Simulation summary

- Na3Tl2NiO6 (space group C2/m): r2SCAN+U shifted to the HSE06 gap computed onset above band gap 0.11 eV, onset of direct absorption at 10 per μm 2.67 eV, direct absorption at 589 nm 0.00 per μm, efficiency of an ideal solar cell 0.5 μm thick by direct absorption 13.9 %